Computed values

- Bi₂SnSb₂Se₄ (P-3m1): optB86b-vdW net moment 0.00 μB per atom
- Co4ZnSi3 (R3), -2.4% biaxial strain in the (0001) plane: r2SCAN net moment 0.27 μB per atom
- Co8SiGe3 (Pm-3m): PBEsol (remark: doubtful) net moment 0.15 μB per atom
- In₂RuAlO₆ (R-3): rSCAN net moment 0.10 μB per atom
- Ag₃MnBr₆Cl₂ (C2/m): r²SCAN+U+rVV10 net moment 0.00 μB per atom
- K3RhO4 (P-1): r2SCAN net moment 0.00 μB per atom
- LuAg₂Cd (Fm-3m): r2SCAN net moment 0.00 μB per atom
- Cd₂FeHgTe₄ (Pmm2): N12 net moment 0.00 μB per atom
- K2NbSbO6 (Fm-3m): HSE06 net moment 0.00 μB per atom
- MgCrF₅ (C2/c): r²SCAN+U net moment 0.43 μB per atom
- Na3SrFe2(PO4)3 (C2/c): r²SCAN+U net moment 0.00 μB per atom
- MgCoCuSn (F-43m): r2SCAN net moment 0.00 μB per atom
- Cr₄C₃N (P-6m2): r2SCAN net moment 0.00 μB per atom
- LiFe₂I₂Br₆ (P-1): r²SCAN+U+rVV10 net moment 0.00 μB per atom
- La₁₂Co₆Ag (Im-3): r2SCAN net moment 0.04 μB per atom
- Fe₃Co₂Rh (P4/mmm): r2SCAN net moment 2.34 μB per atom
- rock-salt-derived Mg₂NbN₃ (C2/m): r2SCAN net moment 0.00 μB per atom
- Ni₆AlSi (Fm-3m): r2SCAN net moment 0.15 μB per atom
- Ba₂PtNpO₆ (C2/m): r2SCAN net moment 0.00 μB per atom
- Na₂ZnFeF₆ (Amm2), 2 + 2 superlattice: HSE06 net moment 0.40 μB per atom
- NiInO₃ (R3c): r²SCAN+U net moment 0.20 μB per atom
- TiNbS (P4/nmm): r2SCAN net moment 0.00 μB per atom
- LaFeO3 (Imma): PBEsol net moment 0.57 μB per atom [experiment: LaFeO3 (orthorhombic perovskite, Pnma): saturation moment per atom 0.0088 μB (single crystal, in a saturating field, weak ferromagnetic moment of canted antiferromagnet, bulk)]
- RbGaTe2 (I-42d): PBEsol net moment 0.00 μB per atom